Calculated properties

Task: estimate the DFT-PBEsol result for BInN$_2$ (space group I-42d, no. 122).
Answer: long-wavelength index of refraction (isotropic average) 2.657